Simulation summary

ilmenite sodium niobate by GGA-PBE -> unit cell volume (hexagonal axes) 398.0 Å³, number of formula units Z 6
orthorhombic Sc<sub>3</sub>Hf (Pmmn, #59) by OFR2 -> unit cell volume (8 atoms) 186.8 Å³, volume per atom 23.35 Å³
orthorhombic zinc silicate (Pbam, #55) by PET-MAD-S 1.6+D3(BJ) (machine-learned potential) -> unit cell volume 125.8 Å³, number of formula units Z 2
triclinic MnZrGeN<sub>3</sub> (P1, #1) by r2SCAN meta-GGA -> unit cell volume (Z = 12) 866.2 Å³, volume per atom 12.03 Å³
Ca3BN3 (P4/mmm) by r2SCAN meta-GGA -> unit cell volume (Z = 1) 102.1 Å³
tetragonal ThMnSbN (P4/nmm, #129) by r²SCAN+rVV10 -> unit cell volume (Z = 2) 167.7 Å³, volume per atom 20.96 Å³
tetragonal LaCoGa<sub>5</sub> (P4/mmm, #123) by HSE06 hybrid DFT -> unit cell volume 129.1 Å³, number of formula units Z 1, volume per atom 18.44 Å³
monoclinic Cs<sub>2</sub>NaBAs<sub>2</sub> (C2/m, #12) by r²SCAN+rVV10 -> unit cell volume (Z = 4) 802.1 Å³
tetragonal NbSn<sub>2</sub> (I4/mcm, #140) by PET-OMat-S (machine-learned potential) -> unit cell volume 274.2 Å³, number of formula units Z 4, volume per atom 22.85 Å³
Ni5Au (P4/mmm) by MACE-MPA-0 (machine-learned potential) -> unit cell volume 73.53 Å³, number of atoms in the cell 6
orthorhombic Ba<sub>2</sub>BiF (Cmcm, #63) by r²SCAN+rVV10 -> unit cell volume (Z = 4) 554.7 Å³
orthorhombic cadmium stannate by GGA-PBEsol -> unit cell volume 177.0 Å³, number of atoms in the cell 14, volume per atom 12.64 Å³
cubic aluminum antimonide (F-43m, #216) by PET-OMat-S (machine-learned potential) -> unit cell volume 241.8 Å³, number of atoms in the cell 8
SrPd2GeP (I4mm) by optB88-vdW -> unit cell volume (Z = 2) 194.7 Å³
orthorhombic Pb<sub>8</sub>SSe<sub>6</sub>Te (Cmmm, #65) by GGA-PBEsol -> unit cell volume 916.6 Å³, number of atoms in the cell 32
monoclinic CuInBr<sub>4</sub> (P2/m, #10) by PBE+D3(BJ) -> unit cell volume 159.5 Å³, number of atoms in the cell 6